First-principles data

crystal, symmetry, case, method, remark, result, observed
Hf4ZnGeC2, P-6m2, -, r2SCAN, -, energy above hull 90 meV/atom; cohesive energy 6.51 eV/atom; states at Fermi level 0.37 per eV per atom; unenhanced Sommerfeld coefficient 7.04 mJ/(mol K²); density 11.32 g/cm³; formation energy with spin-orbit coupling -0.757 eV/atom, -
LaPtSn, P-62m, -, r2SCAN, -, energy above hull 0.0 meV/atom; cohesive energy 5.45 eV/atom; states at Fermi level 0.27 per eV per atom; unenhanced Sommerfeld coefficient 1.89 mJ/(mol K²); density 10.48 g/cm³; formation energy with spin-orbit coupling -1.141 eV/atom, -
MgTiIrZn, F-43m, -, PBEsol+DMFT, -, electronic heat capacity coefficient γ 8.096 mJ/(mol K²), -
ZrVS2Se2, P2/m, "2D sheet, 2-layer-thick film", PBEsol+DMFT, -, electronic heat capacity coefficient γ 27.078 mJ/(mol K²), -
VO2, Pmn21, -, "harmonic phonons (r2SCAN+U, with PBEsol+U's Born charges)", -, ratio of the lowest phonon gap's upper edge to its lower (1 if there is no gap) by r2SCAN+U 1.02; zero-point energy by r2SCAN+U 71.6 meV per atom; vibrational entropy at 298 K by r2SCAN+U 48.3 J/(mol K); harmonic heat capacity at 298 K by r2SCAN+U 55.8 J/(mol K), "VO2 (P21/c): heat capacity = 14.2 cal/(mol K) (298 K); VO2 (alpha, monoclinic, P21/c): standard entropy = 51.5 J/(mol K) (298 K)"
BaGd2Sc2O7, P42/mnm, -, r2SCAN, -, isochoric heat capacity (50 K) 44 J/(mol K); isochoric heat capacity (100 K) 113 J/(mol K); isochoric heat capacity (200 K) 203 J/(mol K); isochoric heat capacity (298 K) 245 J/(mol K); isochoric heat capacity (600 K) 283 J/(mol K); isochoric heat capacity (1000 K) 293 J/(mol K), -
V5S8, C2/m, -, r2SCAN, -, isochoric heat capacity (50 K) 36 J/(mol K); isochoric heat capacity (100 K) 131 J/(mol K); isochoric heat capacity (200 K) 246 J/(mol K); isochoric heat capacity (298 K) 285 J/(mol K); isochoric heat capacity (600 K) 313 J/(mol K); isochoric heat capacity (1000 K) 320 J/(mol K), -
Ca3MgTe4, P4/mmm, -, r2SCAN+rVV10, -, vibrational entropy (50 K) 51.2 J/(mol K); vibrational entropy (100 K) 136.0 J/(mol K); vibrational entropy (200 K) 254.4 J/(mol K); vibrational entropy (298 K) 329.6 J/(mol K); vibrational entropy (600 K) 466.4 J/(mol K); vibrational entropy (1000 K) 568.0 J/(mol K), -
Pd6InTe2, P-62m, -, r2SCAN, -, energy above hull 94 meV/atom; cohesive energy 3.85 eV/atom; states at Fermi level 0.38 per eV per atom; unenhanced Sommerfeld coefficient 7.92 mJ/(mol K²); density 10.35 g/cm³; formation energy with spin-orbit coupling -0.341 eV/atom, -
melt-quenched amorphous Zn0.67Ga0.33O1.165, -, -, r2SCAN+rVV10, a learned potential made the glass, vibrational entropy at 300 K 2.66 k_B per atom; zero-point energy 62.5 meV/atom, -
Sc2V2O7, P-1, -, r2SCAN+U, -, isochoric heat capacity (50 K) 22 J/(mol K); isochoric heat capacity (100 K) 74 J/(mol K); isochoric heat capacity (200 K) 160 J/(mol K); isochoric heat capacity (298 K) 206 J/(mol K); isochoric heat capacity (600 K) 253 J/(mol K); isochoric heat capacity (1000 K) 266 J/(mol K), -
Co3Al, I4/mmm, -, PBEsol+DMFT, -, electronic heat capacity coefficient γ 115.64 mJ/(mol K²), -
Ba6PtS5, C2/m, -, r2SCAN+rVV10, -, vibrational entropy (50 K) 79 J/(mol K); vibrational entropy (100 K) 206 J/(mol K); vibrational entropy (200 K) 384 J/(mol K); vibrational entropy (298 K) 498 J/(mol K); vibrational entropy (600 K) 703 J/(mol K); vibrational entropy (1000 K) 856 J/(mol K), -
La3Pd2In9, Immm, -, r2SCAN, -, energy above hull 31 meV/atom; cohesive energy 3.61 eV/atom; states at Fermi level 0.36 per eV per atom; unenhanced Sommerfeld coefficient 11.9 mJ/(mol K²); density 7.94 g/cm³, -
Ru4AlSn3, Im-3m, -, PET-OMAD-S (machine-learned potential), -, mean linear thermal expansion coefficient at 300 K 9.893 10⁻⁶/K; mean Grüneisen parameter at 300 K 2.226; heat capacity at constant pressure at 300 K 191.44 J/(mol K); entropy at 298.15 K 253.20 J/(mol K), -
Y4AuO7, C2/m, -, r2SCAN, -, energy above hull 174 meV/atom; cohesive energy 6.42 eV/atom; states at Fermi level 0.04 per eV per atom; unenhanced Sommerfeld coefficient 1.2 mJ/(mol K²); density 6.70 g/cm³; formation energy with spin-orbit coupling -3.110 eV/atom, -
LaMgIn2, Fm-3m, -, r2SCAN, -, energy above hull 91 meV/atom; cohesive energy 3.06 eV/atom; states at Fermi level 0.50 per eV per atom; unenhanced Sommerfeld coefficient 4.68 mJ/(mol K²); density 6.08 g/cm³, -
KFe3Cl12, R3c, -, r2SCAN+U+rVV10, -, energy above hull 171 meV/atom; states at Fermi level 0.35 per eV per atom; unenhanced Sommerfeld coefficient 13.3 mJ/(mol K²); density 2.02 g/cm³, -
Ru3Cu, Pmmm, -, PBEsol+DMFT, -, electronic heat capacity coefficient γ 13.392 mJ/(mol K²), -
Pt5RhSe12, C2/m, -, r2SCAN+rVV10, -, energy above hull 12 meV/atom; cohesive energy 4.27 eV/atom; states at Fermi level 0.20 per eV per atom; unenhanced Sommerfeld coefficient 8.6 mJ/(mol K²); density 8.82 g/cm³; formation energy with spin-orbit coupling -0.439 eV/atom, -
YNbN2, P63/mmc, -, "r2SCAN, harmonic, at constant volume", -, harmonic heat capacity at 298 K by r2SCAN 75.2 J/(mol K), -
Rb3Ag2PdCl9, P-3m1, -, r2SCAN+rVV10, -, energy above hull 0.0 meV/atom; cohesive energy 3.07 eV/atom; states at Fermi level 0.17 per eV per atom; unenhanced Sommerfeld coefficient 6.1 mJ/(mol K²); density 3.93 g/cm³, -
VW2Mo, Immm, -, r2SCAN, -, energy above hull 7 meV/atom; cohesive energy 6.65 eV/atom; states at Fermi level 0.43 per eV per atom; unenhanced Sommerfeld coefficient 4.04 mJ/(mol K²); density 14.09 g/cm³; formation energy with spin-orbit coupling -0.086 eV/atom, -
Co2NiIrGa4, R-3m, -, r2SCAN, -, energy above hull 37 meV/atom; cohesive energy 4.38 eV/atom; states at Fermi level 0.23 per eV per atom; unenhanced Sommerfeld coefficient 4.40 mJ/(mol K²); density 10.71 g/cm³; formation energy with spin-orbit coupling -0.301 eV/atom, -